Be9O6N2 [P6_3/mmc, hexagonal] was studied in a fit to the RPA's screening (on r²SCAN's bands), where its inverse screening length equals 1.50 Å⁻¹.
Within a fit to the RPA's screening (on r²SCAN's bands), Cu7InAl6O14 [R-3, rhombohedral] is found to have an inverse screening length of 1.38 Å⁻¹.
Within a fit to the RPA's screening (on r²SCAN's bands), Na2SbBr5 [C2] is found to have an inverse screening length of 1.10 Å⁻¹.
Within a fit to the RPA's screening (on r²SCAN's bands), Ga2Al2SnSb2Se [Fmm2, orthorhombic] is found to have an inverse screening length of 1.13 Å⁻¹.
Within a fit to the RPA's screening (on r²SCAN's bands), Li3OCl [Pm-3m, cubic] is found to have an inverse screening length of 1.31 Å⁻¹.
KCu2TaSe4 [Ama2, orthorhombic] was studied in a fit to the RPA's screening (on r²SCAN's bands), where its inverse screening length equals 1.22 Å⁻¹.
SrCa(O2)2 [P4/mmm] was studied in a fit to the RPA's screening (on r²SCAN's bands), where its inverse screening length equals 1.48 Å⁻¹.